Compound  Symmetry  System  Method  Remark  Result
rhombohedral Nb3Ru4Sn  R-3m  -  optB88-vdW  doubtful: the average over energy may be far from the value at the Fermi level itself, and can even change the other way  electronic density of states near the Fermi level (within about 0.2 eV) 1.209 states/eV per atom
monoclinic InF2  C2/c  free carriers (electrons)  r2SCAN with spin–orbit coupling  -  900 K Seebeck coefficient when doped to 1e+18 carriers per cubic centimeter -556 μV/K; 900 K Seebeck coefficient when doped to 1e+19 carriers per cubic centimeter -359 μV/K; 900 K Seebeck coefficient when doped to 1e+20 carriers per cubic centimeter -174 μV/K
monoclinic Cr2VS4  C2/m  -  DFT (r2SCAN)  -  average volume per atom 16.8 A^3/atom
hexagonal Ti3SiN2  P63/mmc  -  r2SCAN+Gutzwiller  -  Gutzwiller mass enhancement m*/m 1.07; single-axis root-mean-square local moment of the most magnetic atom in the Gutzwiller approximation 1.518 μB
Ag2(NO3)Br  Pnma  F on O's site, site 4c at 0.29 0.25 0.71  hybrid DFT (HSE06)  further charges may be stable; By its imaginary polar vibration the perfect crystal would distort at 0 K, and these numbers are for the undistorted form  trap level Et − Ev (+/−) 0.72 eV; trap depth Ec − Et (+/−) 2.40 eV
Hf3TiSn2C2  P3m1  -  DFT (r2SCAN)  -  number of electrons in occupied 5d states per Hf atom 3.0; number of electrons in occupied 3d states per Ti atom 2.8; occupied Ti 3d band center relative to the Fermi level -2.50 eV; number of electrons in occupied 5s states per Sn atom 1.4; occupied Sn 5s band center relative to the Fermi level -7.86 eV; number of electrons in occupied 5p states per Sn atom 2.8
tetragonal AgZn2AlTe4  I-42m  neutral Al-site vacancy (VAl), Al-rich  r2SCAN+rVV10  -  defect formation energy (no ionic relaxation) 3.77 eV; variation of the total magnetic moment 1.1 μB
rhombohedral Ba3YMnS6  R-3c  -  r2SCAN+rVV10  -  orbital-resolved DOS at EF for Ba 5d (eV⁻¹ per Ba atom) 0.074; orbital-resolved DOS at EF for Y 4d (eV⁻¹ per Y atom) 0.021; orbital-resolved DOS at EF for Mn 3d (eV⁻¹ per Mn atom) 1.01; orbital-resolved DOS at EF for S 3p (eV⁻¹ per S atom) 0.35
Ca3Pd6Ga2  Im-3m  -  DFT (r2SCAN)  -  Vzz at the Ca nucleus 3.12 ×10²¹ V/m²; Ca quadrupolar asymmetry parameter ηQ 0.00; magnitude of the Ca quadrupole coupling constant 3.08 MHz; frequency of the uppermost Ca NQR line 0.661 MHz; Vzz at the Pd nucleus 9.91 ×10²¹ V/m²; Pd quadrupolar asymmetry parameter ηQ 0.43
NbRhGe  F-43m  -  DFT (r2SCAN)  -  K/G 2.46; compressional wave velocity 5.86 km/s; transverse sound velocity 3.01 km/s; mean sound velocity vm 3.37 km/s; TD 387 K; minimum lattice thermal conductivity 0.98 W/mK
tetragonal Sr2CaAl  P4/mmm  -  DFT (r2SCAN)  -  colour parameter L* 82; CIELAB a* 0.00; CIELAB yellow-blue coordinate b* 19; C* (CIELAB color) 19
rhombohedral YAmO4  R-3m  -  hybrid DFT (HSE06)  -  calculated band gap 0.43 eV
tetragonal V5Cr4Rh  P4/mmm  -  DFT (r2SCAN)  -  shear modulus μ 66.9 GPa; elastic modulus (E) 173 GPa; Poisson coefficient 0.30; D_calc 7.31 g/cc; bulk modulus (K) 141 GPa; universal elastic anisotropy (AU) 0.87
Pnma MoO3(100) on Pm-3m LaAlO3(110)  -  -  r2SCAN+rVV10  -  work of separation per unit area 0.40 J/m^2; minimum interfacial distance 2.68 Å; interface dipole Δ 0.40 eV
monoclinic Ba2Ni(BO3)2  C2/m  -  r2SCAN+U  -  constant-volume specific heat (Cv, 298 K) 0.424 kJ/(kg K)
orthorhombic Zr3W3Ir2  Pmm2  on the lattice of Zr3Nb3Ir2  r2SCAN+SOC  -  electronic density of states near the Fermi level (within about 0.2 eV) 0.670 states/eV per atom
hexagonal YCuO2  P-6m2  -  r2SCAN+U  -  total magnetic moment per atom 0.00 μB/atom
orthorhombic Mo2Mn4Al3C3  Cmcm  double counting: fixed, bands: r2scan, kelvin: 600  r2SCAN+DMFT at 600 K with a fixed double counting, paramagnetic  -  paramagnetic DMFT band gap 0.0 eV; largest long-time local moment (z component, paramagnetic DMFT) 0.95 μB; largest unscreened (instantaneous) local moment along one axis within DMFT 2.16 μB
tetragonal ScZr3Pd12  P4/mmm  -  DFT (r2SCAN)  -  intraband plasma frequency 3.08 eV; RMS Fermi velocity 8.15 ×10⁵ m/s; ρ·λ 43.5 ×10⁻¹⁶ Ω m²; min. plasma freq. 2.56 eV; ωp,max 3.32 eV; ρλ product along the best axis 38.8 ×10⁻¹⁶ Ω m²
Ti2Sn  P63/mmc  -  r2SCAN+DMFT at 600 K with a fixed double counting, paramagnetic  -  paramagnetic DMFT band gap 0.0 eV; largest unscreened (instantaneous) local moment along one axis within DMFT 1.65 μB; largest long-time local moment (z component, paramagnetic DMFT) 0.19 μB
monoclinic Na2Mg3F8  C2/m  -  DFT (r2SCAN)  -  mean atoms-in-molecules (AIM) basin volume for Na 8.6 Å3; mean atoms-in-molecules (AIM) basin volume for Mg 4.5 Å3; mean atoms-in-molecules (AIM) basin volume for F 16.2 Å3
monoclinic Hf2ZnSi (010) surface  P21/m  9.2 Å film  DFT (PBEsol)  -  WF 4.03 eV
monoclinic CsBaTaS4  P21/m  -  r2SCAN+rVV10  -  magnitude of the Ba quadrupole coupling constant 36.8 MHz; frequency of the uppermost Ba NQR line 20.4 MHz; Vzz at the Ta nucleus -9.64 ×10²¹ V/m²; Ta quadrupolar asymmetry parameter ηQ 0.01; magnitude of the Ta quadrupole coupling constant 739 MHz; frequency of the uppermost Ta NQR line 158 MHz
rhombohedral Li2Hf(OH)6  R-3  -  r2SCAN with spin–orbit coupling  -  VB spin splitting 0.00 meV; linear-in-k valence-band spin-splitting parameter 0.00 eV Å; spin splitting of the conduction band 0.00 meV; SOC-induced spin-splitting parameter α (conduction band) 0.00 eV Å